Simulation summary

cubic LiZrIrGe (lithium zirconium iridium germanide) [F-43m] by DFT (r2SCAN) -> computed smallest direct band-gap energy E$_{g}$,dir 2.29 eV, bandgap calculated with spin–orbit coupling (SOC) 1.84 eV
marcasite-type NiSe$_{2}$ [Pnnm] by hybrid DFT (HSE06) -> computed smallest direct band-gap energy E$_{g}$,dir 1.71 eV
orthorhombic DyMoB$_{4}$ (dysprosium molybdenum boride) [Pbam] by GW (G0W0 from HSE06) (remark: 4f levels left out) -> computed smallest direct band-gap energy E$_{g}$,dir 0.57 eV, Z(VBM) 0.77, QP renormalization factor Z$_{CBM}$ 0.79
monoclinic BaIn$_{2}$P$_{2}$ (barium indium phosphide) [P2$_{1}$/m] by r²SCAN+rVV10 -> computed smallest direct band-gap energy E$_{g}$,dir 0.70 eV
(Y$_{0.25}$Dy$_{0.75}$)$_{2}$O$_{3}$ [Ia-3], random substitutional alloy by hybrid DFT (HSE06) (remark: 4f levels left out) -> computed smallest direct band-gap energy E$_{g}$,dir 5.59 eV, computed bowing constant of the band gap 0.01 eV
monoclinic K$_{2}$LaPuO$_{4}$ (potassium lanthanum plutonium oxide) [P2/m] by r²SCAN+U -> computed smallest direct band-gap energy E$_{g}$,dir 1.76 eV, bandgap calculated with spin–orbit coupling (SOC) 1.50 eV
hexagonal RaMnH$_{9}$ (radium manganese hydride) [P6$_{3}$/mmc] by hybrid DFT (HSE06) -> computed smallest direct band-gap energy E$_{g}$,dir 4.70 eV, bandgap calculated with spin–orbit coupling (SOC) 4.48 eV, computed lowest direct bandgap including spin-orbit interaction 4.70 eV
ScGaO3 [C2/m] by PBE0 -> computed smallest direct band-gap energy E$_{g}$,dir 6.06 eV, calculated density 4.59 g/cc, E$_{hull}$ (compound itself excluded from the hull) -10 meV atom⁻¹
monoclinic LaGa$_{2}$AlS$_{6}$ (lanthanum gallium aluminum sulfide) [C2/c] by hybrid DFT (HSE06) -> computed smallest direct band-gap energy E$_{g}$,dir 3.35 eV, bandgap calculated with spin–orbit coupling (SOC) 3.23 eV
monoclinic HfTeSe$_{4}$ [P2/m] by hybrid DFT (HSE06) -> computed smallest direct band-gap energy E$_{g}$,dir 1.22 eV
monoclinic C$_{14}$H$_{10}$ClN$_{3}$Pd [C2/c] by r²SCAN+rVV10 -> computed smallest direct band-gap energy E$_{g}$,dir 2.11 eV
Sr2NF [R-3m] by hybrid DFT (HSE06) -> computed smallest direct band-gap energy E$_{g}$,dir 2.70 eV, bandgap calculated with spin–orbit coupling (SOC) 2.59 eV
rhombohedral Mg$_{4}$HgS$_{5}$ (magnesium mercury sulfide) [R3m] by hybrid DFT (HSE06) -> computed smallest direct band-gap energy E$_{g}$,dir 2.28 eV, calculated density 3.26 g/cc, E$_{hull}$ (compound itself excluded from the hull) 23 meV atom⁻¹
RbCaAs [P4/nmm] by hybrid DFT (HSE06) -> computed smallest direct band-gap energy E$_{g}$,dir 2.32 eV, bandgap calculated with spin–orbit coupling (SOC) 2.10 eV
rhombohedral LiCa$_{3}$SbO$_{6}$ [R-3c] by GW (G0W0 from r²SCAN) -> computed smallest direct band-gap energy E$_{g}$,dir 6.68 eV, Z(VBM) 0.78, QP renormalization factor Z$_{CBM}$ 0.84, bandgap calculated with spin–orbit coupling (SOC) 6.34 eV, computed lowest direct bandgap including spin-orbit interaction 6.68 eV
SrBiFeTiO6 [R3] by r²SCAN+U+rVV10 -> computed smallest direct band-gap energy E$_{g}$,dir 2.75 eV, bandgap calculated with spin–orbit coupling (SOC) 2.61 eV
trigonal AgSb(PO$_{4}$)$_{2}$ [P-3] by DFT (r2SCAN) -> computed smallest direct band-gap energy E$_{g}$,dir 2.81 eV, bandgap calculated with spin–orbit coupling (SOC) 2.67 eV
orthorhombic Cs$_{2}$NiTe$_{2}$ (cesium nickel telluride) [Immm] by hybrid DFT (HSE06) -> computed smallest direct band-gap energy E$_{g}$,dir 2.39 eV, bandgap calculated with spin–orbit coupling (SOC) 1.48 eV, computed lowest direct bandgap including spin-orbit interaction 2.35 eV
tetragonal HgSiO$_{3}$ [I-4] by r²SCAN0 -> computed smallest direct band-gap energy E$_{g}$,dir 6.19 eV, calculated density 4.71 g/cc, E$_{hull}$ (compound itself excluded from the hull) 68 meV atom⁻¹
monoclinic InSeS [P2$_{1}$/c] by hybrid DFT (HSE06) -> computed smallest direct band-gap energy E$_{g}$,dir 2.41 eV, bandgap calculated with spin–orbit coupling (SOC) 2.09 eV
spinel ZnIn$_{2}$O$_{4}$ by hybrid DFT (HSE06) -> computed smallest direct band-gap energy E$_{g}$,dir 2.97 eV, bandgap calculated with spin–orbit coupling (SOC) 2.95 eV
orthorhombic AgNO$_{3}$ by hybrid DFT (HSE06) -> computed smallest direct band-gap energy E$_{g}$,dir 3.78 eV, bandgap calculated with spin–orbit coupling (SOC) 3.76 eV
Sm4GaSbS9 [Aea2] by DFT (r2SCAN) (remark: 4f levels left out) -> computed smallest direct band-gap energy E$_{g}$,dir 2.61 eV, bandgap calculated with spin–orbit coupling (SOC) 2.52 eV, computed lowest direct bandgap including spin-orbit interaction 2.55 eV; vs measured: band gap 2.23 eV (orthorhombic), optical gap 2.23 eV (orthorhombic)
trigonal LaGeSbO$_{6}$ [P312] by DFT (r2SCAN) -> computed smallest direct band-gap energy E$_{g}$,dir 4.68 eV, bandgap calculated with spin–orbit coupling (SOC) 4.45 eV